Q: What does r2SCAN+rVV10 give for CsLiTe₂ in I4̄2d?
A: The Im ε_inter at ħω = 0.5 eV is 0.42, the Im ε_inter at ħω = 0.75 eV is 0.23, the Im ε_inter at ħω = 1 eV is 0.50, the Im ε_inter at ħω = 1.25 eV is 0.45, the Im ε_inter at ħω = 1.5 eV is 0.37 and the Im ε_inter at ħω = 2 eV is 0.73.

Task: estimate the r²SCAN result for NiPdAs₄ in P2₁/c.
Answer: Im ε_inter at ħω = 3 eV 26 and Im ε_inter at ħω = 5 eV 8.4

Q: What does r²SCAN give for BaCuN in C2/c?
A: The Im ε_inter at ħω = 3 eV is 5.4 and the Im ε_inter at ħω = 5 eV is 5.2.

Task: estimate the r²SCAN result for SrMgAl₂Sn in Imm2.
Answer: Im ε_inter at ħω = 0.5 eV 38, Im ε_inter at ħω = 0.75 eV 20, Im ε_inter at ħω = 1 eV 16, Im ε_inter at ħω = 1.25 eV 19, Im ε_inter at ħω = 1.5 eV 21 and Im ε_inter at ħω = 2 eV 26

Task: estimate the r²SCAN result for Hf₄GaBi in I422.
Answer: Im ε_inter at ħω = 3 eV 16 and Im ε_inter at ħω = 5 eV 10

Q: What does r²SCAN give for La₄Ni₂Ag in Cmcm?
A: The Im ε_inter at ħω = 3 eV is 12 and the Im ε_inter at ħω = 5 eV is 4.4.

Q: What does r²SCAN give for MnFe₆Ge₆ in P6/mmm?
A: The Im ε_inter at ħω = 3 eV is 13 and the Im ε_inter at ħω = 5 eV is 13.

Task: estimate the r²SCAN result for La3Rh8Pd in R-3m.
Answer: Im ε_inter at ħω = 3 eV 16 and Im ε_inter at ħω = 5 eV 8.4

Task: estimate the r²SCAN result for In3Ga in Imm2.
Answer: Im ε_inter at ħω = 3 eV 3.9 and Im ε_inter at ħω = 5 eV 0.95

Q: What does r²SCAN give for HfZr₂Pd₂ in P4/mbm?
A: The Im ε_inter at ħω = 3 eV is 9.4 and the Im ε_inter at ħω = 5 eV is 8.6.

Task: estimate the r²SCAN result for Ti₃CO₂ in Fddd.
Answer: Im ε_inter at ħω = 3 eV 3.8 and Im ε_inter at ħω = 5 eV 5.2

Q: What does r²SCAN give for Au₃Sb in Pnma?
A: The Im ε_inter at ħω = 0.5 eV is 134, the Im ε_inter at ħω = 0.75 eV is 89, the Im ε_inter at ħω = 1 eV is 64, the Im ε_inter at ħω = 1.25 eV is 49, the Im ε_inter at ħω = 1.5 eV is 35 and the Im ε_inter at ħω = 2 eV is 22.

Q: What does r²SCAN give for Hf₂MoAu in P4/mmm?
A: The Im ε_inter at ħω = 0.5 eV is 62, the Im ε_inter at ħω = 0.75 eV is 36, the Im ε_inter at ħω = 1 eV is 22, the Im ε_inter at ħω = 1.25 eV is 21, the Im ε_inter at ħω = 1.5 eV is 17 and the Im ε_inter at ħω = 2 eV is 16.

Task: estimate the r²SCAN result for Ca₂VIr₃ in P6₃/mmc.
Answer: Im ε_inter at ħω = 0.5 eV 53, Im ε_inter at ħω = 0.75 eV 42, Im ε_inter at ħω = 1 eV 38, Im ε_inter at ħω = 1.25 eV 38, Im ε_inter at ħω = 1.5 eV 34 and Im ε_inter at ħω = 2 eV 25

Q: What does r²SCAN give for Sc6P2Te3S in C2/m?
A: The Im ε_inter at ħω = 3 eV is 6.9 and the Im ε_inter at ħω = 5 eV is 8.7.

Q: What does r²SCAN give for Hf₂NbSn in P4/mmm?
A: The Im ε_inter at ħω = 0.5 eV is 39, the Im ε_inter at ħω = 0.75 eV is 35, the Im ε_inter at ħω = 1 eV is 40, the Im ε_inter at ħω = 1.25 eV is 30, the Im ε_inter at ħω = 1.5 eV is 24 and the Im ε_inter at ħω = 2 eV is 20.

Task: estimate the r²SCAN result for La₃Pd₄Ge₂ in C2/m.
Answer: Im ε_inter at ħω = 0.5 eV 71, Im ε_inter at ħω = 0.75 eV 45, Im ε_inter at ħω = 1 eV 28, Im ε_inter at ħω = 1.25 eV 26, Im ε_inter at ħω = 1.5 eV 25 and Im ε_inter at ħω = 2 eV 12

Task: estimate the r²SCAN result for YWMnSi2 in I-4m2.
Answer: Im ε_inter at ħω = 0.5 eV 27, Im ε_inter at ħω = 0.75 eV 33, Im ε_inter at ħω = 1 eV 27, Im ε_inter at ħω = 1.25 eV 25, Im ε_inter at ħω = 1.5 eV 22 and Im ε_inter at ħω = 2 eV 20

Task: estimate the r²SCAN result for La₅Pt₃ in P6₃/mcm.
Answer: Im ε_inter at ħω = 0.5 eV 94, Im ε_inter at ħω = 0.75 eV 66, Im ε_inter at ħω = 1 eV 67, Im ε_inter at ħω = 1.25 eV 38, Im ε_inter at ħω = 1.5 eV 28 and Im ε_inter at ħω = 2 eV 14

Q: What does r²SCAN give for Sc₆SbS₅ in C2/m?
A: The Im ε_inter at ħω = 3 eV is 6.7 and the Im ε_inter at ħω = 5 eV is 5.2.

Q: What does r²SCAN give for La₂Al₃Si₂ in C2/m?
A: The Im ε_inter at ħω = 3 eV is 18 and the Im ε_inter at ħω = 5 eV is 7.9.

Q: What does r²SCAN give for BaPdCu in P6̄m2?
A: The Im ε_inter at ħω = 0.5 eV is 2.5, the Im ε_inter at ħω = 0.75 eV is 8.4, the Im ε_inter at ħω = 1 eV is 12, the Im ε_inter at ħω = 1.25 eV is 13, the Im ε_inter at ħω = 1.5 eV is 11 and the Im ε_inter at ħω = 2 eV is 12.

Q: What does r²SCAN give for Mg₂Rh₅GeB₂ in P4/mbm?
A: The Im ε_inter at ħω = 3 eV is 13 and the Im ε_inter at ħω = 5 eV is 6.9.

Task: estimate the r²SCAN result for PdAgZn₂ in P2/m.
Answer: Im ε_inter at ħω = 3 eV 6.4 and Im ε_inter at ħω = 5 eV 5.1

Task: estimate the r2SCAN+rVV10 result for Y8Si3Te4S in R-3m.
Answer: Im ε_inter at ħω = 3 eV 7.5 and Im ε_inter at ħω = 5 eV 9.3

Q: What does r²SCAN give for YPd₂GeSi in I4mm?
A: The Im ε_inter at ħω = 0.5 eV is 37, the Im ε_inter at ħω = 0.75 eV is 35, the Im ε_inter at ħω = 1 eV is 27, the Im ε_inter at ħω = 1.25 eV is 19, the Im ε_inter at ħω = 1.5 eV is 14 and the Im ε_inter at ħω = 2 eV is 10.

Q: What does r²SCAN give for Sc₅NiPd₄ in P4/mmm?
A: The Im ε_inter at ħω = 3 eV is 5.9 and the Im ε_inter at ħω = 5 eV is 14.

Q: What does r²SCAN give for Zr₂CoZn in P4/mmm?
A: The Im ε_inter at ħω = 0.5 eV is 32, the Im ε_inter at ħω = 0.75 eV is 52, the Im ε_inter at ħω = 1 eV is 39, the Im ε_inter at ħω = 1.25 eV is 22, the Im ε_inter at ħω = 1.5 eV is 20 and the Im ε_inter at ħω = 2 eV is 22.

Task: estimate the r²SCAN result for Mg₅Au₃ in I4/mcm.
Answer: Im ε_inter at ħω = 3 eV 6.7 and Im ε_inter at ħω = 5 eV 2.7

Q: What does r²SCAN give for ScRu2Sb in Fm-3m?
A: The Im ε_inter at ħω = 3 eV is 23 and the Im ε_inter at ħω = 5 eV is 14.

Q: What does r²SCAN give for Ag₂Zn₂Ga₃ in C2/m?
A: The Im ε_inter at ħω = 0.5 eV is 94, the Im ε_inter at ħω = 0.75 eV is 77, the Im ε_inter at ħω = 1 eV is 61, the Im ε_inter at ħω = 1.25 eV is 51, the Im ε_inter at ħω = 1.5 eV is 42 and the Im ε_inter at ħω = 2 eV is 23.

Q: What does r²SCAN give for Ta₅Ni in C2/m?
A: The Im ε_inter at ħω = 3 eV is 15 and the Im ε_inter at ħω = 5 eV is 13.